When infinite-layer nickelate GdNiO₂ is calculated with PET-OMat-S (machine-learned potential), the unit cell volume (4 atoms) is 48.77 Å³ and the volume per atom is 12.19 Å³.
We ran HSE06 hybrid DFT on monoclinic Sm₃Fe₄ThO₁₂ in Pm, no. 6 and found that its unit cell volume (Z = 1) is 233.8 Å³.
When monoclinic LiN₃ (lithium azide) in C2/m, no. 12 is calculated with PET-MAD-S 1.6 (machine-learned potential), the unit cell volume is 85.89 Å³ and the number of atoms in the cell is 8.
We ran r2SCAN+rVV10 on KNaAl2Te4 in I422 and found that its unit cell volume is 484.3 Å³ and its number of atoms in the cell is 16.
When Rb3Au3Sb2 in R-3m is calculated with DFT (PBEsol), the unit cell volume (hexagonal axes, 24 atoms) is 771.3 Å³.
When orthorhombic BaS₃ (barium trisulfide) in Aea2, no. 41 is calculated with r2SCAN meta-GGA, the unit cell volume (16 atoms) is 457.7 Å³ and the volume per atom is 28.61 Å³.
When monoclinic KNa₂Sc₃Se₆ in Cm, no. 8 is calculated with AM05, the unit cell volume is 579.5 Å³ and the number of atoms in the cell is 24.
We ran MACE-MPA-0 (machine-learned potential) on cubic Co₂P (dicobalt phosphide) in Fm3̄m, no. 225 and found that its unit cell volume is 136.2 Å³ and its number of atoms in the cell is 12.
When CaTi36Si17N18 in P-6m2 is calculated with r2SCAN meta-GGA, the unit cell volume is 892.1 Å³ and the number of formula units Z is 1.
We ran vdW-DF2 on orthorhombic VNi in Cmmm, no. 65 and found that its unit cell volume (8 atoms) is 102.3 Å³.
We ran HSE06 hybrid DFT on Zn3CdHg2Se4Te2 in Cm and found that its unit cell volume is 673.1 Å³, its number of formula units Z is 2 and its volume per atom is 28.05 Å³.
When orthorhombic TiMo₃Si₂ in Fmm2, no. 42 is calculated with PET-MAD-S 1.6 (machine-learned potential), the unit cell volume (Z = 4) is 349.0 Å³.